Compound, Space group, Case, Method, Remark, Result
CaPd2Pt, R-3m, -, r2SCAN, -, states at the Fermi level 0.71 per eV per atom
Ba2AuTaO6, P21/m, (001)-oriented surface, r2SCAN, may be polar, surface energy 0.92 J/m²
alpha-quartz SiO2, P3221, C on Si's site next to interstitial F, r2SCAN, some electrons of C_Si–F_i(-3) may be the host's own; C_Si–F_i(-3) may not be converged; C_Si–F_i can rearrange into a lower defect; some electrons of C_Si(-2) may be the host's own; the host may rearrange around C_Si(-2); F_i can rearrange into a lower defect, binding energy (positive if they attract) (C_Si(-2) + F_i(-1) → C_Si–F_i(-3)) -0.66 eV
Co3Rh2Pt, Cmcm, -, r2SCAN, -, magnetic moment 1.33 μB per atom
Ag4In3Sn, Pmm2, -, r2SCAN, -, colour CIELAB (L*) 92; colour CIELAB (a*) 0.00; colour CIELAB (b*) 1; colour CIELAB (C*) 1
CdIn6Br8, R-3, -, r2SCAN+rVV10, -, hole mass (in the ab plane) 1.6 m_e; hole mass (along c) 5.5 m_e
La2PtGe3, Pmm2, -, PET-OMat-S (machine-learned potential), -, volume 23.6 Å³ per atom
Sc2FePdC, P4/mmm, -, r2SCAN, -, field gradient Vzz (Pd) 7.01 ×10²¹ V/m²; field gradient's asymmetry (Pd) 0.00; quadrupole coupling size (Pd) 112 MHz; highest NQR line (Pd) 33.5 MHz; field gradient Vzz (C) -1.84 ×10²¹ V/m²; field gradient's asymmetry (C) 0.00